First-principles data

## In2SeS2 [I41md]
r2SCAN results
remark: signs depend on the cell's orientation
d33 coefficient for second-harmonic generation: 9.77 pm/V
d31 coefficient for second-harmonic generation: -1.54 pm/V

## Ba2GeS5 [Cm]
r2SCAN results
remark: signs depend on the cell's orientation
d33 coefficient for second-harmonic generation: -23.7 pm/V
d12 coefficient for second-harmonic generation: -14.2 pm/V
d32 coefficient for second-harmonic generation: 2.24 pm/V
d11 coefficient for second-harmonic generation: -1.90 pm/V
d13 coefficient for second-harmonic generation: -1.55 pm/V
d31 coefficient for second-harmonic generation: 0.46 pm/V

## ZnHfN2 [P3m1]
r2SCAN results
remark: signs depend on the cell's orientation
d22 coefficient for second-harmonic generation: -10.6 pm/V
d33 coefficient for second-harmonic generation: 4.51 pm/V
d31 coefficient for second-harmonic generation: 3.94 pm/V

## La3AlO6 [Cmc21]
r2SCAN results
remark: signs depend on the cell's orientation
d33 coefficient for second-harmonic generation: -1.52 pm/V
d31 coefficient for second-harmonic generation: 1.26 pm/V
d32 coefficient for second-harmonic generation: 0.57 pm/V

## NaBe4SbO7 [P63mc]
r2SCAN results
remark: signs depend on the cell's orientation
d33 coefficient for second-harmonic generation: 0.42 pm/V
d31 coefficient for second-harmonic generation: -0.21 pm/V